Computed values

## GeNi6Pt2 (C2/m)
r²SCAN with spin–orbit coupling results
MAE per unit volume: 2.61 MJ/m³
magnetic anisotropy energy (MAE): 0.29 meV per magnetic atom
μ₀H_a: 16 T
κ (magnetic hardness): 4.35
upper bound on (BH)_max: 34 kJ/m³
μ₀M_spin: 0.42 T

## CaO6Ru2 (P-31m)
r²SCAN with spin–orbit coupling results
MAE per unit volume: 3.57 MJ/m³
magnetic anisotropy energy (MAE): 1.3 meV per magnetic atom

## MnS3Zr (P2_1/m)
r²SCAN with spin–orbit coupling results
MAE per unit volume: 0.10 MJ/m³
magnetic anisotropy energy (MAE): 0.061 meV per magnetic atom

## Au2MnPd5 (Pbam)
r²SCAN with spin–orbit coupling results
MAE per unit volume: 0.45 MJ/m³
magnetic anisotropy energy (MAE): 0.35 meV per magnetic atom